DFT results

Calculations on Pd1 Rh7 (Fm-3m) with DFT-r2SCAN yield an average QTAIM atomic volume of Rh of 13.9 Å³ and an average QTAIM atomic volume of Pd of 13.7 Å³. With DFT-r2SCAN, we obtain for Bi2 Rh1 S4 (C2/m) an average QTAIM atomic volume of Bi of 23.4 Å³, an average QTAIM atomic volume of Rh of 15.2 Å³ and an average QTAIM atomic volume of S of 24.0 Å³. With r²SCAN+U+rVV10, we obtain for Ba2 Br1 Fe1 O3 (P4/nmm) an average QTAIM atomic volume of Ba of 23.0 Å³, an average QTAIM atomic volume of Fe of 8.8 Å³, an average QTAIM atomic volume of O of 14.0 Å³ and an average QTAIM atomic volume of Br of 33.2 Å³. Calculations on Co1 La1 Zr1 (P4/nmm) with DFT-r2SCAN yield an average QTAIM atomic volume of La of 25.5 Å³, an average QTAIM atomic volume of Zr of 17.0 Å³ and an average QTAIM atomic volume of Co of 24.2 Å³. With r²SCAN+rVV10, we obtain for C18H11ClN2S (P-1) an average QTAIM atomic volume of C of 10.4 Å³, an average QTAIM atomic volume of H of 6.5 Å³, an average QTAIM atomic volume of N of 19.1 Å³, an average QTAIM atomic volume of S of 26.6 Å³ and an average QTAIM atomic volume of Cl of 30.1 Å³. With r²SCAN+rVV10, we obtain for CH3NdO7S (P4_3) an average QTAIM atomic volume of Nd of 15.9 Å³, an average QTAIM atomic volume of H of 2.9 Å³, an average QTAIM atomic volume of C of 6.3 Å³, an average QTAIM atomic volume of S of 3.3 Å³ and an average QTAIM atomic volume of O of 14.7 Å³. Calculations on As1 Cs1 Pb1 S4 (P2_1) with r²SCAN+rVV10 yield an average QTAIM atomic volume of Cs of 38.3 Å³, an average QTAIM atomic volume of Pb of 24.2 Å³, an average QTAIM atomic volume of As of 13.6 Å³ and an average QTAIM atomic volume of S of 31.6 Å³. Calculations on C3H4N3ORbS3 (P-1) with r²SCAN+rVV10 yield an average QTAIM atomic volume of Rb of 27.3 Å³, an average QTAIM atomic volume of C of 7.2 Å³, an average QTAIM atomic volume of O of 19.6 Å³, an average QTAIM atomic volume of N of 13.7 Å³, an average QTAIM atomic volume of H of 2.5 Å³ and an average QTAIM atomic volume of S of 29.9 Å³.